DFT results

Co$_2$As$_2$O$_7$ (space group C2) was studied in r²SCAN+U, where its magnetic moment equals 0.00 μB/formula unit.

HfNbMnCo (space group F-43m) was studied in PBEsol+SOC, where its M$_{tot}$ per f.u. equals 1.05 Bohr magnetons.

Ba2FeVO6 (space group Pmm2) was studied in PBEsol (remark: another spin order may be lower), where its net moment equals 3.70 μB/formula unit.

Within r²SCAN+rVV10, Ti$_2$In$_2$O (space group P-3m1) is found to have a magnetic moment per formula unit of 0.00 μB.